With DFT (r2SCAN), we obtain for orthorhombic Yb₃AsN (Pnma, #62) a formation enthalpy of -1.33 eV atom⁻¹.